compound & space group & functional & plasma frequency [eV] & √⟨v_F²⟩ [×10⁵ m/s] & λ × ρ$_{0}$ [×10⁻¹⁶ Ω m²] & lowest Drude plasma frequency [eV] & maximum plasma frequency [eV] & product of resistivity and electron mean free path along the most favourable axis [×10⁻¹⁶ Ω m²] \\
\hline
intermetallic NdMgPt & P$\bar{6}$2m, no. 189 & DFT-r2SCAN & 3.44 & 3.48 & 15.9 & 2.94 & 4.27 & 10.9 \\